First-principles data

Y2MnCoO6 (P-6m2, hexagonal) by DFT (PBEsol) (remark: not the ground state) => total spin moment 5.61 μB/formula unit
Ca5Al2Sb6 (Pbam, orthorhombic) by r2SCAN+rVV10 => total spin moment 0.00 μB/formula unit
YFeN2 (C2/m, monoclinic) by DFT (r2SCAN) => total spin moment 0.00 μB/formula unit
CoRu5Sn6 (C2/m, monoclinic) by DFT (LDA) (remark: doubtful; another spin order may be lower) => total spin moment 0.81 μB/formula unit
Y2FeC (Immm, orthorhombic) by PBEsol+SOC (remark: other calculations of this phase find no net moment) => total spin moment 0.78 μB/formula unit
CoNi3O6 (R3, rhombohedral) by DFT (r2SCAN) => total spin moment 3.0 μB/formula unit
CoCu3 (P-6m2) by DFT (r2SCAN) (remark: the magnetic order is undecided) => total spin moment 0.00 μB/formula unit
Y16Ni15AlO55F (R3m, rhombohedral) by r2SCAN+U => total spin moment 0.00 μB/formula unit
NdScSi (I4/mmm, tetragonal) by DFT (PBE) (remark: 4f moments left out) => total spin moment 0.8 μB/formula unit
Co2Pd5AuNi6 (C2, monoclinic) by DFT (r2SCAN) (remark: another spin order may be lower) => total spin moment 10.19 μB/formula unit
B2 NiMn (Pm-3m) by DFT (r2SCAN) => total spin moment 4.83 μB/formula unit
Nb5Ni2B5 (Cmcm) by DFT (r2SCAN) => total spin moment 0.00 μB/formula unit
Zr2CuAl3 (R-3m) by DFT (r2SCAN) => total spin moment 1.47 μB/formula unit
Y3Pd4FeSn5 (C2/m, monoclinic) by DFT (PBE) (remark: another spin order may be lower) => total spin moment 2.26 μB/formula unit
Ca2SiC2 (Ibam, orthorhombic) by DFT (r2SCAN) => total spin moment 0.00 μB/formula unit
Y4CoGa12 (Im-3m, cubic) by DFT (r2SCAN) => total spin moment 0.00 μB/formula unit